DFT results

- palladium gold thallium selenide Pd4AuTl2Se2 (P4/mmm, #123): r2SCAN meta-GGA phonon-limited resistivity along the most conductive direction at 300 K 51.57 μΩ·cm, electrical resistivity anisotropy ratio (max/min) 2.16, ρph(77 K) from Ziman's formula with r2SCAN 12.91 μΩ·cm, temperature coefficient of the phonon-limited resistivity at 300 K in r2SCAN 0.346 % per K, Drude relaxation time at 300 K (r2SCAN) 9.5 fs, unscreened plasma frequency ωp from the r²SCAN functional 2.86 eV
- intermetallic ZrGa2Al (I4/mmm, #139): DFT (PBEsol) phonon-limited resistivity along the most conductive direction at 300 K 8.66 μΩ·cm, electrical resistivity anisotropy ratio (max/min) 3.11, electron-phonon resistivity at 77 K in the Ziman approximation 1.50 μΩ·cm, phonon-limited TCR at 300 K 0.373 % per K, Drude relaxation time at 300 K 21.8 fs, plasma frequency (PBEsol) 4.48 eV
- TiP-type HfAs: r2SCAN meta-GGA phonon-limited resistivity along the most conductive direction at 300 K 31.81 μΩ·cm, electrical resistivity anisotropy ratio (max/min) 1.68, ρph(77 K) from Ziman's formula with r2SCAN 6.57 μΩ·cm, temperature coefficient of the phonon-limited resistivity at 300 K in r2SCAN 0.355 % per K, Drude relaxation time at 300 K (r2SCAN) 14.0 fs, unscreened plasma frequency ωp from the r²SCAN functional 3.08 eV
- intermetallic KAlSn (P4/nmm, #129): r2SCAN meta-GGA phonon-limited resistivity along the most conductive direction at 300 K 39.95 μΩ·cm, electrical resistivity anisotropy ratio (max/min) 265.46, ρph(77 K) from Ziman's formula with r2SCAN 11.92 μΩ·cm, temperature coefficient of the phonon-limited resistivity at 300 K in r2SCAN 0.351 % per K, Drude relaxation time at 300 K (r2SCAN) 10.5 fs, unscreened plasma frequency ωp from the r²SCAN functional 2.78 eV
- intermetallic LiPdAl2 (Fm-3m, #225): DFT (PBEsol) phonon-limited resistivity along the most conductive direction at 300 K 5.84 μΩ·cm, electrical resistivity anisotropy ratio (max/min) 1.00, electron-phonon resistivity at 77 K in the Ziman approximation 0.71 μΩ·cm, phonon-limited TCR at 300 K 0.39 % per K, Drude relaxation time at 300 K 16.5 fs, plasma frequency (PBEsol) 7.13 eV
- lithium palladium hydride Li2PdH2 (I4/mmm, #139): r2SCAN meta-GGA phonon-limited resistivity along the most conductive direction at 300 K 7.41 μΩ·cm, electrical resistivity anisotropy ratio (max/min) 18.28, ρph(77 K) from Ziman's formula with r2SCAN 0.79 μΩ·cm, temperature coefficient of the phonon-limited resistivity at 300 K in r2SCAN 0.56 % per K, Drude relaxation time at 300 K (r2SCAN) 42.8 fs, unscreened plasma frequency ωp from the r²SCAN functional 3.25 eV
- intermetallic BaPd2Bi2 (P2_1/m, #11): r2SCAN meta-GGA phonon-limited resistivity along the most conductive direction at 300 K 28.98 μΩ·cm
- intermetallic LiYCu2Ga2 (Cmmm, #65): r2SCAN meta-GGA phonon-limited resistivity along the most conductive direction at 300 K 15.75 μΩ·cm, electrical resistivity anisotropy ratio (max/min) 2.44, ρph(77 K) from Ziman's formula with r2SCAN 4.07 μΩ·cm, temperature coefficient of the phonon-limited resistivity at 300 K in r2SCAN 0.355 % per K, Drude relaxation time at 300 K (r2SCAN) 8.2 fs, unscreened plasma frequency ωp from the r²SCAN functional 5.23 eV